## monoclinic Y2ScCrS6 (P2_1/c)
r²SCAN results
C11: 126 GPa
C12: 68.4 GPa
C13: 46.6 GPa
C22: 181 GPa
C23: 58.5 GPa
C33: 137 GPa

## rhombohedral Ba3PbRhO6 (R-3c)
r²SCAN results
net magnetization: 0.00 μB/atom

## monoclinic RbKPuCl6 (Cc)
r2SCAN+U results
principal EFG component Vzz at the Rb site: -1.01 ×10²¹ V/m²
electric field gradient asymmetry η at the rubidium nucleus: 0.86
size of the Rb NMR quadrupolar coupling CQ: 3.26 MHz
highest nuclear quadrupole resonance frequency of rubidium: 1.82 MHz
principal EFG component Vzz at the K site: 0.65 ×10²¹ V/m²
electric field gradient asymmetry η at the potassium nucleus: 0.86

## a-Si0.83Sr0.17O0.515N0.877
r²SCAN results
remark: a learned potential made the glass
static dielectric constant: 8.739

## PbH3Br (Cmc21)
HSEsol results
calculated bandgap energy: 4.07 eV

## LiSc2NbN4 (Fmm2), P substituting for N (next to 1 Li, 1 Nb and 4 Sc), 1 in 16
r²SCAN results
lattice parameter a: 6.363 Å
length of lattice vector b: 9.040 Å
lattice parameter c: 6.382 Å
average bond length at the dopant site (6 nearest neighbors): 2.407 Å
ΔV_atom/V_atom: 4.986 %

## Au2(SeO3)2(SeO4) (Cmc21), interstitial H, in equilibrium with the phases into which the crystal would decompose
r2SCAN+rVV10 with HSE06 band edges results
remark: further charges may be stable
E_form at the VBM (q = +1): -1.22 eV

## orthorhombic ordered Hf1.5Ti0.5Sn (Fmm2), keeping the Hf3TiGe2 lattice
r²SCAN results
lowest zone-center optical phonon frequency (negative if imaginary): 53.41 cm^-1

## I4/mcm Fe2B(001)/P4_132 Mo3Al2C(100)
r2SCAN+rVV10 results
ideal work of separation: 4.54 J/m2
shortest film–substrate distance: 1.55 Å
contact potential across the interface: 0.966 eV

## trigonal KTlPuCl6 (P-31c)
r2SCAN+rVV10 results
Pu local moment: 3.87 μ_B

## orthorhombic In3PS3 (C222_1), wavelength: 355, thickness: 2000, diameter: 50, bias: 3, gap: HSE06, bands: semilocal
HSE06, with r2SCAN's spin-orbit correction results
calculated photodiode band gap: 1.97 eV

## triclinic BaSbO3 (P-1)
HSE results
enthalpy of formation: -2.01 eV atom⁻¹

## trigonal Sc4Pt2Ag3 (P-3m1)
r²SCAN results
average Bader volume of Sc: 11.4 Å³
average Bader volume of Pt: 28.9 Å³
average Bader volume of Ag: 22.1 Å³

## scheelite-type NaNdMo2O8
r²SCAN results
closest Mo–O contact distance: 1.78 Å
closest Nd–O contact distance: 2.45 Å
closest Na–O contact distance: 2.50 Å

## orthorhombic BaInGa2Ge (Imm2)
r²SCAN results
C11: 66.4 GPa
C12: 49.6 GPa
C13: 38.0 GPa
C22: 70.8 GPa
C23: 26.4 GPa
C33: 82.5 GPa

## R-3m GaGeTe(0001)/F-43m GaAs(111)B
r2SCAN+rVV10 results
ideal work of separation: 0.360 J/m2
shortest film–substrate distance: 2.71 Å
interfacial dipole: -0.851 eV